## tetragonal Zr2Ni2GaSb in I-42d, #122
r2SCAN+rVV10 results
unit-cell volume: 428.1 Å³
number of atoms in the cell: 24

## monoclinic Mg2Ge2AsP3 in C2, #5
MACE-MPA-0 (machine-learned potential) results
unit-cell volume: 368.5 Å³
number of formula units Z: 2
volume per atom: 23.03 Å³

## monoclinic CaVSnO5 in C2/c, #15
PBE+U results
unit-cell volume: 440.3 Å³
number of atoms in the cell: 32
volume per atom: 13.76 Å³

## orthorhombic K2CuAs in Cmcm, #63
r2SCAN+rVV10 results
unit-cell volume: 433.1 Å³
number of atoms in the cell: 16

## Ti3Nb2N4 in P-3m1
r2SCAN results
unit-cell volume (9 atoms): 97.65 Å³
volume per atom: 10.85 Å³

## Au4AgIn in C2/m
r2SCAN results
unit-cell volume (12 atoms): 216.9 Å³

## tetragonal CaAl2Te4 in I422, #97
r2SCAN results
unit-cell volume: 449.6 Å³
number of atoms in the cell: 14

## orthorhombic CoMoIrRh in Pmmm, #47
LDA results
unit-cell volume: 51.73 Å³
number of atoms in the cell: 4

## triclinic K2Al2As2O in P-1, #2
SevenNet-0+D3(BJ) (machine-learned potential) results
unit-cell volume: 157.4 Å³
number of formula units Z: 1

## YPt2Al in R-3m
PBE results
unit-cell volume (hexagonal axes, Z = 9): 653.4 Å³
volume per atom: 18.15 Å³

## tetragonal SrNi2Ge2 in I4/mmm, #139
PET-MAD-S 1.6 (machine-learned potential) results
unit-cell volume: 178.2 Å³
number of formula units Z: 2
volume per atom: 17.82 Å³

## Ca2MnMoO6 in I4/m
PET-OMat-S (machine-learned potential) results
unit-cell volume (20 atoms): 247.4 Å³
volume per atom: 12.37 Å³

## monoclinic LaPt2Ge2 in P21/c, #14
r2SCAN results
unit-cell volume (Z = 4): 390.4 Å³

## rhombohedral Sc2MnCo3 in R-3m, #166
r2SCAN results
unit-cell volume (hexagonal axes, 18 atoms): 259.4 Å³

## tetragonal NbIrCo2 in P4/mmm, #123
MACE-MPA-0 (machine-learned potential) results
unit-cell volume (Z = 1): 52.89 Å³
volume per atom: 13.22 Å³

## tetragonal Mg4Zr5 in I4/mmm, #139
PBEsol results
unit-cell volume: 390.2 Å³
number of formula units Z: 2

## tetragonal VWO5 in I4mm, #107
PBEsol results
unit-cell volume: 231.0 Å³
number of formula units Z: 2

## K2Te3 in Cmc21
r2SCAN+rVV10 results
unit-cell volume (20 atoms): 738.4 Å³

## Ti2PtPd in P4/mmm
EAM (force field) results
unit-cell volume (Z = 1): 65.34 Å³

## rhombohedral YCuTe2 in R-3m, #166
r2SCAN+rVV10 results
unit-cell volume (hexagonal axes, 12 atoms): 315.4 Å³
volume per atom: 26.28 Å³

## LaScO3 in P-6m2
HSE06 results
unit-cell volume: 92.62 Å³
number of formula units Z: 1

## rhombohedral Zn2HfGeO6 in R3, #146
SevenNet-l3i5 (machine-learned potential) results
unit-cell volume (hexagonal axes, Z = 3): 325.8 Å³

## monoclinic YSnNbO6 in P21/c, #14
r2SCAN results
unit-cell volume (36 atoms): 444.6 Å³

## monoclinic Ga2GeSiO7 in Cm, #8
PBE results
unit-cell volume (Z = 2): 252.8 Å³

## In4NAs2Sb in I-4
HSE06 results
unit-cell volume: 414.1 Å³
number of atoms in the cell: 16

## rhombohedral Cu6Se3S in R3, #146
MACE-MPA-0 (machine-learned potential) results
unit-cell volume (hexagonal axes): 510.5 Å³
number of formula units Z: 3

## tetragonal barium peroxide
r2SCAN results
unit-cell volume (Z = 2): 99.54 Å³
volume per atom: 16.59 Å³

## rhombohedral C3H12GaN in R3m, #160
HSE06+D3 results
unit-cell volume (hexagonal axes): 476.5 Å³
number of atoms in the cell: 51

## Cu2HgSnS4 in Pmn21
optB88-vdW results
unit-cell volume: 358.7 Å³
number of formula units Z: 2
volume per atom: 22.42 Å³

## cubic K8Bi3Ta5O24 in Pm-3m, #221
HSE06 results
unit-cell volume: 527.2 Å³
number of formula units Z: 1

## tetragonal LuScV2O8 in I-4, #82
PET-OMat-S (machine-learned potential) results
unit-cell volume (24 atoms): 268.8 Å³
volume per atom: 11.20 Å³

## hexagonal dipotassium diselenide in P-62m, #189
optB88-vdW results
unit-cell volume: 413.4 Å³
number of atoms in the cell: 12